Computed values

Calculations on yttrium platinum germanide (Y₃PtGe₂) in Pnma with DFT (r2SCAN) yield a nearest neighbours (Pt–Ge) of 2.61 Å and a nearest neighbours (Y–Pt) of 2.87 Å.